Simulation summary

| Compound | Symmetry | Method | Result |
|---|---|---|---|
| In₃PtRh₂Y₃ | #189 | r2SCAN | plasma energy ħω_p 3.62 eV; root-mean-square Fermi velocity 4.41 ×10⁵ m/s; ρ·λ 17.9 ×10⁻¹⁶ Ω m²; ħω_p,min 2.80 eV; ωp,max 4.87 eV; resistivity–mean free path product along the best axis 11.1 ×10⁻¹⁶ Ω m² |
| VNb₅ | #65 | r2SCAN | plasma energy ħω_p 5.68 eV; root-mean-square Fermi velocity 4.33 ×10⁵ m/s; ρ·λ 7.04 ×10⁻¹⁶ Ω m²; ħω_p,min 4.91 eV; ωp,max 6.61 eV; resistivity–mean free path product along the best axis 5.14 ×10⁻¹⁶ Ω m² |
| In₆Ni₅La₇Ge₃ | #174 | r2SCAN | plasma energy ħω_p 1.44 eV; root-mean-square Fermi velocity 1.76 ×10⁵ m/s; ρ·λ 48.7 ×10⁻¹⁶ Ω m²; ħω_p,min 1.02 eV; ωp,max 2.04 eV; resistivity–mean free path product along the best axis 26.7 ×10⁻¹⁶ Ω m² |
| Ga₁₂Mg₁₇ | #217 | r2SCAN | plasma energy ħω_p 3.99 eV; root-mean-square Fermi velocity 5.88 ×10⁵ m/s; ρ·λ 20.1 ×10⁻¹⁶ Ω m² |
| Zr3Ni2Zn3 | P-62m | r2SCAN | plasma energy ħω_p 3.90 eV; root-mean-square Fermi velocity 3.37 ×10⁵ m/s; ρ·λ 11.5 ×10⁻¹⁶ Ω m²; ħω_p,min 3.06 eV; ωp,max 5.17 eV; resistivity–mean free path product along the best axis 6.66 ×10⁻¹⁶ Ω m² |
| NiCrTe4 | C2/m | r2SCAN+rVV10 | plasma energy ħω_p 3.06 eV; root-mean-square Fermi velocity 4.90 ×10⁵ m/s; ρ·λ 28.4 ×10⁻¹⁶ Ω m²; ħω_p,min 2.35 eV; ωp,max 3.75 eV; resistivity–mean free path product along the best axis 19.4 ×10⁻¹⁶ Ω m² |
| CoSrO₃ | #166 | r2SCAN+U | plasma energy ħω_p 3.62 eV; root-mean-square Fermi velocity 4.83 ×10⁵ m/s; ħω_p,min 3.61 eV; ωp,max 3.65 eV |
| Ni10GaB3 | Fm-3m | r2SCAN | plasma energy ħω_p 2.38 eV; root-mean-square Fermi velocity 2.00 ×10⁵ m/s; ρ·λ 20.0 ×10⁻¹⁶ Ω m² |
| Al₄Pd₃Sr₂Si | #115 | r2SCAN | plasma energy ħω_p 4.46 eV; root-mean-square Fermi velocity 5.54 ×10⁵ m/s; ρ·λ 14.7 ×10⁻¹⁶ Ω m²; ħω_p,min 1.96 eV; ωp,max 5.29 eV; resistivity–mean free path product along the best axis 10.6 ×10⁻¹⁶ Ω m² |
| Y6P5F | C2/m | r2SCAN | plasma energy ħω_p 3.51 eV; root-mean-square Fermi velocity 6.29 ×10⁵ m/s; ρ·λ 25.7 ×10⁻¹⁶ Ω m²; ħω_p,min 3.25 eV; ωp,max 3.70 eV; resistivity–mean free path product along the best axis 23.6 ×10⁻¹⁶ Ω m² |
| AlAg₄ | #198 | r2SCAN | plasma energy ħω_p 3.55 eV; root-mean-square Fermi velocity 5.41 ×10⁵ m/s; ρ·λ 23.8 ×10⁻¹⁶ Ω m² |
| InNi₂La₅ | #140 | r2SCAN | plasma energy ħω_p 2.15 eV; root-mean-square Fermi velocity 2.47 ×10⁵ m/s; ρ·λ 28.2 ×10⁻¹⁶ Ω m²; ħω_p,min 2.14 eV; ωp,max 2.16 eV; resistivity–mean free path product along the best axis 27.6 ×10⁻¹⁶ Ω m² |
| ZrU₂Rb₂S₆ | #12 | r2SCAN+rVV10 | plasma energy ħω_p 0.62 eV; root-mean-square Fermi velocity 2.07 ×10⁵ m/s; ρ·λ 312 ×10⁻¹⁶ Ω m²; ħω_p,min 0.17 eV; ωp,max 0.78 eV; resistivity–mean free path product along the best axis 199 ×10⁻¹⁶ Ω m² |
| Zn2Cr2O7 | C2/c | r2SCAN+U | plasma energy ħω_p 0.36 eV; root-mean-square Fermi velocity 1.38 ×10⁵ m/s; ρ·λ 562 ×10⁻¹⁶ Ω m²; ħω_p,min 0.24 eV; ωp,max 0.51 eV; resistivity–mean free path product along the best axis 284 ×10⁻¹⁶ Ω m² |
| Bi₂ZrCa | #166 | r2SCAN+rVV10 | plasma energy ħω_p 2.57 eV; root-mean-square Fermi velocity 5.96 ×10⁵ m/s; ρ·λ 45.8 ×10⁻¹⁶ Ω m²; ħω_p,min 2.05 eV; ωp,max 2.79 eV; resistivity–mean free path product along the best axis 39.3 ×10⁻¹⁶ Ω m² |
| In₂IrRhMg₄ | #187 | r2SCAN | plasma energy ħω_p 5.29 eV; root-mean-square Fermi velocity 6.25 ×10⁵ m/s; ρ·λ 12.4 ×10⁻¹⁶ Ω m²; ħω_p,min 4.52 eV; ωp,max 5.63 eV; resistivity–mean free path product along the best axis 11.6 ×10⁻¹⁶ Ω m² |
| MgAg | Pnma | r2SCAN | plasma energy ħω_p 7.17 eV; root-mean-square Fermi velocity 11.0 ×10⁵ m/s; ρ·λ 11.3 ×10⁻¹⁶ Ω m²; ħω_p,min 6.30 eV; ωp,max 8.14 eV; resistivity–mean free path product along the best axis 9.37 ×10⁻¹⁶ Ω m² |
| Sr2Rh3Sb2 | C2/m | r2SCAN | plasma energy ħω_p 2.95 eV; root-mean-square Fermi velocity 3.82 ×10⁵ m/s; ρ·λ 25.1 ×10⁻¹⁶ Ω m²; ħω_p,min 1.04 eV; ωp,max 3.77 eV; resistivity–mean free path product along the best axis 15.9 ×10⁻¹⁶ Ω m² |
| In₄Ag₃Ba | #123 | r2SCAN | plasma energy ħω_p 5.60 eV; root-mean-square Fermi velocity 8.39 ×10⁵ m/s; ρ·λ 13.9 ×10⁻¹⁶ Ω m²; ħω_p,min 3.71 eV; ωp,max 6.34 eV; resistivity–mean free path product along the best axis 11.0 ×10⁻¹⁶ Ω m² |
| TiNbSb | Pnma | r2SCAN | plasma energy ħω_p 2.72 eV; root-mean-square Fermi velocity 3.18 ×10⁵ m/s; ρ·λ 22.4 ×10⁻¹⁶ Ω m²; ħω_p,min 2.37 eV; ωp,max 2.96 eV; resistivity–mean free path product along the best axis 19.4 ×10⁻¹⁶ Ω m² |
| Ca2Zn2Si3 | Cmcm | r2SCAN | plasma energy ħω_p 2.38 eV; root-mean-square Fermi velocity 4.55 ×10⁵ m/s; ρ·λ 45.3 ×10⁻¹⁶ Ω m²; ħω_p,min 1.58 eV; ωp,max 3.33 eV; resistivity–mean free path product along the best axis 26.6 ×10⁻¹⁶ Ω m² |
| PtSc₆P₂Se₃ | #12 | r2SCAN | plasma energy ħω_p 2.70 eV; root-mean-square Fermi velocity 3.34 ×10⁵ m/s; ρ·λ 24.3 ×10⁻¹⁶ Ω m²; ħω_p,min 2.13 eV; ωp,max 3.01 eV; resistivity–mean free path product along the best axis 21.2 ×10⁻¹⁶ Ω m² |
| IrCo₃ | #65 | r2SCAN | plasma energy ħω_p 6.40 eV; root-mean-square Fermi velocity 4.78 ×10⁵ m/s; ρ·λ 6.53 ×10⁻¹⁶ Ω m²; ħω_p,min 6.14 eV; ωp,max 6.81 eV; resistivity–mean free path product along the best axis 5.73 ×10⁻¹⁶ Ω m² |
| Mn₅VNb₄ | #123 | r2SCAN | plasma energy ħω_p 3.23 eV; root-mean-square Fermi velocity 3.12 ×10⁵ m/s; ρ·λ 17.3 ×10⁻¹⁶ Ω m²; ħω_p,min 1.45 eV; ωp,max 3.82 eV; resistivity–mean free path product along the best axis 12.5 ×10⁻¹⁶ Ω m² |